Computed values

r²SCAN+rVV10 gives PbY5Te4 (I4/m) a formation energy relative to the convex hull of 7 meV atom⁻¹, a cohesive energy of 4.93 eV per atom, a density of states at the Fermi energy of 0.43 per eV per atom, a γ_band of 10.2 mJ/(mol K²), a D_calc of 6.57 g/cm³ and a heat of formation with spin-orbit effects included of -1.444 eV per atom.

PET-OMAD-S (machine-learned potential) predicts that Al3GaO6 (Cm) has a direction-averaged CLTE at 300 K of 5.523 ×10⁻⁶ K⁻¹, a mean Gruneisen parameter ⟨γ⟩ (300 K) of 1.026, a C_p at 300 K of 169.7 J/(mol K) and a S_298.15 of 134.9 J/(mol K).

PBEsol+DMFT gives RuRh (Pmma) a γ_el of 6.268 mJ/(mol K²).

r²SCAN gives Na3GaNp3S8 (R-3m) a formation energy relative to the convex hull of 89 meV atom⁻¹, a cohesive energy of 4.49 eV per atom, a density of states at the Fermi energy of 0.16 per eV per atom, a γ_band of 5.5 mJ/(mol K²), a D_calc of 5.07 g/cm³ and a heat of formation with spin-orbit effects included of -1.607 eV per atom.

r²SCAN gives Hf2FeRu (P4/mmm) a formation energy relative to the convex hull of 34 meV atom⁻¹, a cohesive energy of 6.42 eV per atom, a density of states at the Fermi energy of 0.26 per eV per atom, a γ_band of 2.48 mJ/(mol K²), a D_calc of 13.18 g/cm³ and a heat of formation with spin-orbit effects included of -0.505 eV per atom.

r²SCAN+U, quasi-harmonic to first order, at constant pressure, with the electrons' part, if any predicts that MnTiO4 (Cmmm) has a r2SCAN+U isobaric heat capacity at 300 K of 108.6 J/(mol K).

PBEsol+DMFT gives Sc4IrCoPt2 (R-3m) a γ_el of 20.912 mJ/(mol K²).

r²SCAN, harmonic, at constant volume gives TaP (P-6m2) a harmonic vibrational heat capacity at 298 K calculated with r2SCAN of 43.2 J/(mol K).